Calculated properties

| Crystal | Symmetry | Method | Density of states at the Fermi level [per eV per atom] |
|---|---|---|---|
| Pd8Ga2Al | Immm | DFT (r2SCAN) | 0.31 |
| V13Cr3 | Amm2 | DFT (r2SCAN) | 1.13 |
| Sc2SbTe | R-3m | r2SCAN+rVV10 | 0.52 |
| Sr3Ag9Ga2 | Immm | DFT (r2SCAN) | 0.40 |
| TaCuSi | Pnma | DFT (r2SCAN) | 0.092 |
| SrAgZn2Ge | Imm2 | DFT (r2SCAN) | 0.32 |
| Au5Sn2Ge2 | C2/m | DFT (r2SCAN) | 0.32 |
| La4AgGaO | Cmcm | DFT (r2SCAN) | 0.27 |